First-principles data

[r²SCAN] Sn₃AuNa₂ (space group P6₃/mmc, hexagonal): states at the Fermi level per eV per atom of its element (Au 5d) = 0.048, states at the Fermi level per eV per atom of its element (Sn 5s) = 0.045, states at the Fermi level per eV per atom of its element (Sn 5p) = 0.17
[r²SCAN] MoCoP2 (space group Pnma): states at the Fermi level per eV per atom of its element (Mo 4d) = 0.37, states at the Fermi level per eV per atom of its element (Co 3d) = 0.35, states at the Fermi level per eV per atom of its element (P 3p) = 0.090